DFT results

Formula; Symmetry; Method; Remark; Calculated direct band gap [eV]
HfTi2S3Se3; P3m1; r²SCAN+D3(BJ); doubtful: the gap is so narrow that the bands may be crossed or inverted; 0.367